Q: What does r2SCAN+U give for MnP4O12 in Pbcn?
A: The effective mass of electrons is 13.00 mₑ.

Task: estimate the r2SCAN result for trigonal NaInTe2 in P-3m1, #164.
Answer: effective mass of electrons 0.33 mₑ